Calculated properties

Cu2CdGeTe3S (No. 8)
functional: r2SCAN+rVV10
gap slope with pressure: 21.4 meV/GPa
computed gap slope with log volume: -1.27 eV
computed least direct gap slope with log volume: -2.99 eV
hydrostatic bulk modulus: 59.3 GPa

cesium telluride Cs2Te2 (No. 55)
functional: r2SCAN+rVV10
mean on site force constant (Cs): 29 N/m
mean on site force constant (Te): 62 N/m

cobalt gold selenide CoAuSe4 (No. 10)
functional: r2SCAN meta-GGA
field gradient Vzz (Co): 1.85 ×10²¹ V/m²
field gradient's asymmetry (Co): 0.95
quadrupole coupling size (Co): 18.8 MHz
highest NQR line (Co): 3.63 MHz

Li3Ag3P2S8 (No. 1)
functional: r2SCAN meta-GGA
mean electron effective mass: 0.72 m_e

AlO(OH) (Cmc21)
functional: r2SCAN+rVV10
gap slope with pressure: 88.6 meV/GPa
computed gap slope with log volume: -9.10 eV
computed least direct gap slope with log volume: -9.12 eV
hydrostatic bulk modulus: 103 GPa
measured: AlO(OH) (phase not stated): bulk modulus = 134 GPa

strontium zinc oxide Sr2ZnO3 (No. 62), point defect v_O, on the 4c site with fractional coordinates (0.17, 0.25, 0.77)
functional: r2SCAN with HSE06 band edges
remark: further charges may be stable
zero phonon line (hole capture at charge +1): 2.56 eV
relaxation energy (hole capture at charge +1): 1.17 eV
mean phonon energy (hole capture at charge +1): 37 meV
lower bound on the Huang Rhys factor (hole capture at charge +1): 31.3
classical barrier to nonradiative capture (hole capture at charge +1): 0.41 eV
emission peak if radiative (hole capture at charge +1): 1.39 eV

Si2N2O (disilicon dinitride oxide) (No. 36), H_i-Al_Si
functional: r2SCAN meta-GGA
binding energy (positive if they attract) (Al_Si(-1) + H_i(+1) → Al_Si–H_i(0)): 1.22 eV
binding energy (positive if they attract) (Al_Si(-1) + H_i(-1) → Al_Si–H_i(-2)): -0.65 eV

CsKH2Br4 (No. 97)
functional: r2SCAN meta-GGA
lowest optical phonon at the zone centre (negative if imaginary): 24.40 cm⁻¹

PbZnSiO4 (No. 33)
functional: r2SCAN meta-GGA
mean Bader charge (Pb): 1.44 e
mean Bader charge (Zn): 1.36 e
mean Bader charge (Si): 3.30 e
mean Bader charge (O): -1.53 e

Ba2YbNbO6 (barium ytterbium niobate) (No. 225)
functional: r2SCAN meta-GGA
remark: has imaginary modes; without LO-TO splitting
highest zone-center phonon frequency: 801 cm-1

TaSi2(10−11) with a Ni(111) overlayer
functional: r2SCAN+rVV10
spacing: 1.44 Å

Y3CuZnAg (I4/mmm)
functional: vdW-DF3-opt1
formation energy: -0.34 eV/atom

Sr2OBr2 (Ibam)
functional: r2SCAN+rVV10
field gradient Vzz (Sr): 9.83 ×10²¹ V/m²
field gradient's asymmetry (Sr): 0.60
quadrupole coupling size (Sr): 72.5 MHz
highest NQR line (Sr): 11.7 MHz
field gradient Vzz (O): -1.52 ×10²¹ V/m²
field gradient's asymmetry (O): 0.74

barium lanthanum ruthenium oxide Ba2LaRuO6 (No. 148), +1% axial strain in the [0001] direction
functional: HSE06 hybrid DFT
computed band gap: 2.24 eV

calcium cobalt nickel arsenide CaCoNiAs2 (No. 119)
functional: r2SCAN meta-GGA
unscreened plasma energy of free electrons: 3.95 eV
least unscreened plasma energy over polarisations: 3.86 eV
lowest plasmon: 17.06 eV
plasmonic quality −ε1/ε2 at 633 nm: 0.21
sunlight absorbed by an opaque piece: 47 %
daylight through a 10 nm film: 37 %

Sr6Te3Se2S (C2/m)
functional: r2SCAN+rVV10
elastic constant (C46): -5.6 GPa

europium nickel rhenium oxide Eu4NiRe2O12 (No. 160)
functional: r2SCAN+U
computed band gap: 0.00 eV

Y2NiRu3 intermetallic (No. 166)
functional: r2SCAN meta-GGA
field gradient Vzz (Ru): 3.72 ×10²¹ V/m²
field gradient's asymmetry (Ru): 0.08
quadrupole coupling size (Ru): 41.4 MHz
highest NQR line (Ru): 12.4 MHz

strontium tin sulfide Sr2SnS4 (No. 40), point defect v_S, site 4b, x/a = 0.25, y/b = 0.07, z/c = 0.81
functional: DD-RSH-CAM
transition level above valence band (+2/0): 1.76 eV
transition level below conduction band (+2/0): 2.56 eV

(NH4)2VF5 (No. 62)
functional: r2SCAN+U+rVV10
Neel temperature: 0.60 K
mean field temperature: 3.8 K
Curie Weiss temperature: -3.5 K
magnon bandwidth: 0.99 meV
fastest magnon speed: 0.54 km/s
slowest magnon speed: 0.07 km/s

Fm-3m CoSi2(110) on Fm-3m CaS(100)
functional: r2SCAN+rVV10
shortest distance across: 2.56 Å
interface dipole: 1.73 eV

MgPdZn6 intermetallic (No. 12)
functional: r2SCAN meta-GGA
electrons per atom (filled shells, Pd 4d): 9.6
band centre from the Fermi level (filled shells, Pd 4d): -3.49 eV
electrons per atom (filled shells, Zn 3d): 10
band centre from the Fermi level (filled shells, Zn 3d): -7.82 eV

Sr2ZnAs2 (Cmc21), holes
functional: HSE06 + SOC
highest power factor over relaxation time (300 K): 4.5 ×10¹⁰ W/(m K² s)
highest power factor over relaxation time (600 K): 14 ×10¹⁰ W/(m K² s)
highest power factor over relaxation time (900 K): 26 ×10¹⁰ W/(m K² s)

MoCr3 intermetallic (No. 225)
functional: r2SCAN meta-GGA
states at the Fermi level: 0.22 per eV per atom